Computed values

1. Ru2CsAs2 (I4/mmm): r2SCAN E_form -0.49 eV atom⁻¹
2. Zr2N2Se (P-3m1): r2SCAN slope of Eg versus pressure 0.1 meV/GPa, calculated volumetric deformation potential of the energy gap -0.02 eV, calculated aV (lowest direct gap) -0.97 eV, bulk modulus 158 GPa
3. ZnK2Te2 (Ibam), holes: r²SCAN+SOC highest power factor normalised by the relaxation time at 300 K 7.2 ×10¹⁰ W/(m K² s), highest power factor normalised by the relaxation time at 600 K 16 ×10¹⁰ W/(m K² s), highest power factor normalised by the relaxation time at 900 K 18 ×10¹⁰ W/(m K² s)
4. Y2TbCs3S6 (C2/m): HSE06 (remark: 4f levels left out) calculated electronic band gap 3.04 eV
5. TiCa2GeO6 (I4/m): MACE-MPA-0 (machine-learned potential) atomic volume 11.1 Å3/atom
6. K2SrCuN6O12 (Fmmm), (100) slab, terminated by a half layer of K2O4, with N beneath, from the bulk band edges: HSE06 surface ionization energy 6.34 eV
7. LuCsS2 (P63/mmc): r²SCAN+rVV10 E_form -2.12 eV atom⁻¹
8. Ru3NbB (Pm-3m): SevenNet-l3i5 (machine-learned potential) frequency of the lowest Γ-point optical mode (negative values denote imaginary frequencies) -64.32 cm^-1
9. La2CoPdN (P4/mmm): r2SCAN E_form -0.84 eV atom⁻¹
10. RbSc5Te8 (C2/m): HSE06+SOC Seebeck coefficient S of the undoped material in its most conductive direction at 600 K 105 μV/K, Seebeck coefficient S of the undoped material in its most conductive direction at 900 K 40 μV/K, zero-doping Seebeck coefficient at 600 K in the second most conductive principal direction 311 μV/K, zero-doping Seebeck coefficient at 900 K in the second most conductive principal direction 249 μV/K, thermopower S at 600 K (undoped, direction of third-highest electrical conductivity) 147 μV/K, thermopower S at 900 K (undoped, direction of third-highest electrical conductivity) 181 μV/K
11. Rh2FeW (I4/mmm): r2SCAN atomic volume 13.8 Å3/atom
12. BaGe2P2 (P42mc), phosphorus monovacancy (VP), in the growth limit that most favours this defect: r²SCAN with HSE06 band edges formation energy (EF = Eg/2) 1.34 eV
13. Pu3U2O10 (C2/m): HSE06 maximum absolute local magnetic moment on Pu (atomic-sphere integration) 3.72 μ_B, maximum absolute local magnetic moment on U (atomic-sphere integration) 1.65 μ_B
14. ZnAu4Cu5 (C2/m): r2SCAN E_form -0.08 eV atom⁻¹
15. ordered Hf0.5Ti0.5N (P4/mmm), dilute oxygen substitutional on nitrogen (ON): r2SCAN solution energy at the solubility limit 0.66 eV, volume change of the host lattice 1.3 Å³ per solute atom
16. Bi2NbHf6 (P-62m): r2SCAN unscreened free-electron (Drude) plasma energy 2.10 eV, minimum unscreened ħω_p over polarizations 1.96 eV, lowest volume plasmon energy Ep 17.60 eV, opaque-surface solar absorptance α_sol 44 %, daylight transmittance of a 10 nm film 21 %, width of the hyperbolic region 0.00 eV